Simulation summary

DFT-r2SCAN predicts that PtAl4Ge5 in P-4m2 has a formation energy of -0.20 eV per atom.
DFT-r2SCAN predicts that tetragonal Ni₉Al₂Sb in No. 123 has a formation energy of -0.32 eV per atom.
vdW-DF3-opt2 predicts that B2 MgAg in No. 221 has a formation energy of -0.25 eV per atom. Measurements on it find a formation enthalpy of -0.19 eV/atom.
DFT-r2SCAN gives orthorhombic KBe₂PH₂ in No. 63 a formation energy of -0.43 eV per atom.
DFT-r2SCAN gives tetragonal VCrRh₂ in No. 123 a formation energy of -0.28 eV per atom.
r2SCAN+rVV10 gives trigonal GaSiAsSe in No. 156 a formation energy of -0.37 eV per atom.
DFT-HSE06 gives Ba4GaO in Pmn21 (remark: doubtful: it includes the strain energy of another functional's geometry) a formation energy of -0.95 eV per atom.
DFT-r2SCAN gives rhombohedral Ba₄Pd₃NbO₁₂ in No. 166 a formation energy of -2.08 eV per atom.
SevenNet-0 (machine-learned potential) gives rhombohedral LaY₃Zn₃Ga in No. 166 (R-3m order with 50% unlike pairs) a formation energy of -0.43 eV per atom.
r2SCANh gives triclinic LaBiTc₂O₁₀ in No. 1 a formation energy of -1.85 eV per atom.
DFT-r2SCAN gives orthorhombic Sr₂CaPd₂ in No. 71 a formation energy of -0.52 eV per atom.
DFT-r2SCAN gives tetragonal ScSn₂ in No. 141 a formation energy of -0.47 eV per atom.
DFT-HSE06 gives monoclinic SrSnS₂ in No. 8 a formation energy of -1.37 eV per atom.
DFT-r2SCAN gives hexagonal Zr₈Al₄C₁₁ in No. 194 a formation energy of -0.69 eV per atom.
DFT (LDA) gives tetragonal NaCd₂InSe₄ in No. 121 a formation energy of -0.64 eV per atom.
DFT-PBEsol gives zircon-type YAsO₄ a formation energy of -2.41 eV per atom.
DFT-HSE06 gives Ag2CdSnS2Se2 in P1 a formation energy of -0.41 eV per atom.
DFT-r2SCAN gives La3Ru2Ga9 in Immm a formation energy of -0.61 eV per atom.
PET-MAD-S 1.6 (machine-learned potential) predicts that rhombohedral SnGeSi₆ in No. 160 has a formation energy of 0.07 eV per atom.
r2SCAN+rVV10 predicts that monoclinic PdPoBr₂ in No. 11 has a formation energy of -0.45 eV per atom.
DFT-r2SCAN predicts that cubic PdCo₄Ag in No. 216 has a formation energy of 0.14 eV per atom.
r2SCAN+U gives Fr2PuO5 in P4/mmm a formation energy of -2.01 eV per atom.
DFT-r2SCAN gives rhombohedral PbTa₄O₁₁ in No. 155 a formation energy of -2.92 eV per atom.
optB86b-vdW predicts that hexagonal TiIn₂ in No. 191 has a formation energy of 0.07 eV per atom.
DFT-PBEsol gives monoclinic Ba₆BiB₃S₁₂ in No. 14 a formation energy of -1.45 eV per atom.
DFT-r2SCAN gives orthorhombic Mg₂Ir₂Al in No. 71 a formation energy of -0.56 eV per atom.
DFT-r2SCAN predicts that trigonal PdAuCoSn₂ in No. 156 has a formation energy of -0.07 eV per atom.
DFT-PBEsol predicts that hexagonal BaPb in No. 194 has a formation energy of -0.42 eV per atom. When BaPb (Cmcm) is measured, the formation enthalpy is -36 kcal/mol (298 K).
DFT-r2SCAN predicts that hexagonal Er₂FeIr₃ in No. 194 has a formation energy of -0.82 eV per atom.
r2SCAN+rVV10 gives Ba7AsS5 in Cmcm a formation energy of -2.12 eV per atom.
PET-OMAD-S (machine-learned potential) gives rhombohedral GaAl₃As₃P in No. 160 a formation energy of -0.43 eV per atom.
r2SCAN+D3(BJ)-ATM gives Nb2MoGe2 in P4/mbm a formation energy of -0.36 eV per atom.